Simulation summary

| formula | space group | functional | result |
|---|---|---|---|
| AgCuGa2Se4 | I-4 | DFT (r2SCAN) | volume of the conventional unit cell (Z = 2) 373.1 Å³ |
| Zn2SnSiO6 | R3 | DFT (PBEsol) | volume of the conventional unit cell (hexagonal axes) 296.1 Å³; number of formula units Z 3; volume per atom 9.871 Å³ |
| anti-La2O3-type Mg3N2 | - | LC-ωPBE | volume of the conventional unit cell (5 atoms) 55.85 Å³ |
| corundum-type Rh2O3 | - | r²SCAN+D4 | volume of the conventional unit cell (hexagonal axes) 315.0 Å³; number of atoms in the cell 30 |
| LaTe3 | Cmcm | rev-vdW-DF2 | volume of the conventional unit cell 514.1 Å³; number of atoms in the cell 16; volume per atom 32.13 Å³ |
| Hf5WOs4 | P4/mmm | DFT (PBE) | volume of the conventional unit cell 175.8 Å³; number of atoms in the cell 10 |
| Ta3V2CN4 | P3m1 | PET-OMat-S (machine-learned potential) | volume of the conventional unit cell 101.9 Å³; number of formula units Z 1 |
| CaLaCo4P4 | P4/mmm | DFT (r2SCAN) | volume of the conventional unit cell (Z = 1) 150.0 Å³ |
| ScInPbCl6 | P312 | hybrid DFT (HSE06) | volume of the conventional unit cell 297.6 Å³; number of formula units Z 1 |
| TiFeIrGa | F-43m | MACE-MPA-0 (machine-learned potential) | volume of the conventional unit cell 217.5 Å³; number of atoms in the cell 16 |
| Lu4TeS5 | Pm | hybrid DFT (HSE06) | volume of the conventional unit cell 257.7 Å³; number of atoms in the cell 10; volume per atom 25.77 Å³ |
| LuBiC3N6 | R3 | hybrid DFT (HSE06) | volume of the conventional unit cell (hexagonal axes, Z = 3) 542.7 Å³ |
| Al(NH3)Br3 | R3m | rev-vdW-DF2 | volume of the conventional unit cell (hexagonal axes) 490.1 Å³; number of atoms in the cell 24 |
| Hf2CoNi2Si4 | Imm2 | DFT (PBE) | volume of the conventional unit cell 280.3 Å³; number of atoms in the cell 18 |
| Ag2Ga2S3Te | C2 | AM05 | volume of the conventional unit cell (16 atoms) 369.4 Å³; volume per atom 23.09 Å³ |
| InAlTe2 | R3m | DFT (PBEsol) | volume of the conventional unit cell (hexagonal axes, 12 atoms) 327.7 Å³; volume per atom 27.31 Å³ |
| SnGe3C4 | Amm2 | SevenNet-l3i5 (machine-learned potential) | volume of the conventional unit cell 218.6 Å³; number of formula units Z 2 |
| Ti3Cr2Si2C7 | R3m | DFT (PBEsol) | volume of the conventional unit cell (hexagonal axes, 42 atoms) 480.8 Å³ |
| IrCuAl2 | P-6m2 | DFT-LDA | volume of the conventional unit cell 53.87 Å³; number of atoms in the cell 4 |
| Ru3Ir | Pmm2 | DFT (PBEsol) | volume of the conventional unit cell 53.96 Å³; number of atoms in the cell 4 |
| YScGaN3 | P3m1 | DFT-LDA | volume of the conventional unit cell (Z = 1) 67.95 Å³ |
| AgCu4I5 | I-4 | DFT (r2SCAN) | volume of the conventional unit cell 575.4 Å³; number of formula units Z 2 |
| PdAu | R-3m | EAM (force field) | volume of the conventional unit cell (hexagonal axes) 95.06 Å³; number of formula units Z 3; volume per atom 15.84 Å³ |
| La2C2N4ClF | Pm | AM05 | volume of the conventional unit cell (Z = 1) 150.9 Å³; volume per atom 15.09 Å³ |